Calculated properties

formula  symmetry  system  method  energy of a vacancy of C with the RPA's correction [eV]
C3Hf4N  Pm-3m  neutral C vacancy  r²SCAN with the RPA's correction  1.67